## Ga₂Li₂STe₃ (C2, #5)
MACE-MPA-0 (machine-learned potential) results
volume: 28 Å³/atom

## TiLa₂BaN₄ (Cmcm, #63), holes
r2SCAN+SOC results
remark: The undoped crystal's own electrons and holes change the coefficient by 10 μV/K or more up to 10¹⁸ per cm³ at 900 K, and the second set's often at heavier doping and lower temperature too. Those values hang on the gap, and on giving electrons and holes the same relaxation time. r2SCAN usually makes a gap too narrow. HSE06 gives these bands a gap of 1.95 eV
Seebeck coefficient at 300 K (doping 1e+18 per cm³): 698 μV/K
Seebeck coefficient at 300 K (doping 1e+19 per cm³): 500 μV/K
Seebeck coefficient at 300 K (doping 1e+20 per cm³): 304 μV/K
Seebeck coefficient at 300 K (doping 1e+21 per cm³): 122 μV/K

## RbCsSiTe₂Se (C2/m, #12)
r2SCAN+rVV10 results
mean electron mass: 1.00 m_e

## CrMn₂GeSe₆ (R3, #146)
r²SCAN results
resistivity times mean free path along worst axis: 56.7 ×10⁻¹⁶ Ω m²
spin polarisation of current: 44 %

## Co₂Fe₇Lu₃(112̄6) surface (R3̄m, #166)
r²SCAN results
surface energy: 1.9 J/m2

## SrO(101̄1) surface (P6₃/mmc, #194), 9.0 Å film
r²SCAN results
surface electron affinity: 2.5 eV
observed: SrO (Fm-3m): surface electron affinity = 1 eV

## ZnRhLa (C2/m, #12)
r²SCAN results
electrons per atom (filled shells, La 5d): 2.3
band centre from the Fermi level (filled shells, La 5d): -2.31 eV
electrons per atom (filled shells, La 4f): 0.2
band centre from the Fermi level (filled shells, La 4f): -1.83 eV
electrons per atom (filled shells, Rh 4d): 8.5
band centre from the Fermi level (filled shells, Rh 4d): -2.34 eV

## NaScS2 (R-3m), electrons
HSE06+SOC results
Seebeck coefficient at 600 K (doping 1e+18 per cm³): -658 μV/K
Seebeck coefficient at 600 K (doping 1e+19 per cm³): -460 μV/K
Seebeck coefficient at 600 K (doping 1e+20 per cm³): -266 μV/K
Seebeck coefficient at 600 K (doping 1e+21 per cm³): -104 μV/K